Computed values

orthorhombic FeMn₂Sn₃ (Cmmm) by r2SCAN meta-GGA (remark: metallic, and in good metals electrons carry most of the heat) => Debye temperature 312 K, minimum lattice thermal conductivity 0.70 W/(m K)
fluorite-type CoSi₂ by HSEsol => Debye temperature 559 K; vs experimental value: Debye temperature = 520 K (calorimetric, low-temperature specific heat)
Mn5Si3-type Si₃Zr₅ by HSEsol => Debye temperature 503 K; vs experimental value: Debye temperature = 434 K (calorimetric, low-temperature specific heat)